Calculated properties

| crystal | symmetry | functional | result |
|---|---|---|---|
| monoclinic NiTeSe | Cm | r2SCAN+rVV10 | volume of the unit cell (12 atoms) 252.2 Å³ |
| tetragonal TiGe | P4/mmm | rev-vdW-DF2 | volume of the unit cell 32.04 Å³; number of atoms in the cell 2 |